| Crystal | Symmetry | System | Method | Result |
|---|---|---|---|---|
| Mn2O3F | Amm2 | at 600 K | r²SCAN+U | lattice thermal conductivity 11 W/mK; k_L (no isotope scattering) 11 W/mK; lattice thermal conductivity at a grain size of 100 nm 8.4 W/mK; phonon thermal diffusivity D_ph 3.0 mm²/s; constant-volume heat capacity 3.67 MJ/(m³ K); heat-capacity-weighted anharmonic phonon linewidth as a percentage of frequency 2.5 |
| trigonal LiBaPO4 | P31c | at T = 300 K | DFT (r2SCAN) | lattice thermal conductivity 0.91 W/mK; k_L (no isotope scattering) 0.92 W/mK; lattice thermal conductivity at a grain size of 100 nm 0.87 W/mK; phonon thermal diffusivity D_ph 0.45 mm²/s; constant-volume heat capacity 2.03 MJ/(m³ K) |
| monoclinic SrSc2F8 | C2/m | at T = 300 K | DFT (r2SCAN) | lattice thermal conductivity 3.1 W/mK; k_L (no isotope scattering) 3.1 W/mK; lattice thermal conductivity at a grain size of 100 nm 2.8 W/mK; phonon thermal diffusivity D_ph 1.0 mm²/s; constant-volume heat capacity 3.02 MJ/(m³ K); heat-capacity-weighted anharmonic phonon linewidth as a percentage of frequency 4.2 |
| trigonal PdTiTeO6 | P-31c | at T = 300 K | DFT (r2SCAN) | a-axis lattice thermal conductivity 9.5 W/mK; lattice thermal conductivity along [010] 9.5 W/mK; lattice thermal conductivity κ_l in the c direction 7.6 W/mK |